First-principles data

BInN₂ [P3m1, #156]; MACE-MPA-0 (machine-learned potential); unit-cell volume (4 atoms) 42.49 Å³
MnCo2Sn [P4/mmm]; r²SCAN; unit cell volume 53.20 Å³; number of atoms in the cell 4
Ga5As4Sb [I-4m2]; PET-OMAD-S (machine-learned potential); volume of the conventional unit cell 476.2 Å³; number of formula units Z 2
BaPbTe₂ [P4/mmm, #123]; vdW-DF-C09; conventional cell volume (4 atoms) 153.1 Å³; volume per atom 38.29 Å³
copper indium diselenide [P4̄m2, #115]; r²SCAN; unit cell volume (Z = 1) 98.16 Å³; volume per atom 24.54 Å³
CuTaZn₂ [P4mm, #99]; HSE12; unit cell volume 58.49 Å³; number of atoms in the cell 4
Hf2TaAl [P4/mmm]; rev-vdW-DF2; unit cell volume (Z = 1) 76.31 Å³; volume per atom 19.08 Å³
PdHfO4 [P2/m]; r²SCAN; volume of the unit cell 345.6 Å³; number of formula units Z 5; volume per atom 11.52 Å³
cubic indium nitride; PBE; cell volume (8 atoms) 129.1 Å³
N₄ScUZr₂ [P2/m, #10]; r²SCAN; volume of the unit cell (8 atoms) 100.3 Å³
Cd2SeTe [R3m]; PBE; volume of the conventional unit cell (hexagonal axes) 391.8 Å³; number of formula units Z 3
TaWMoP3 [P-6]; PBEsol; unit cell volume 87.79 Å³; number of atoms in the cell 6; volume per atom 14.63 Å³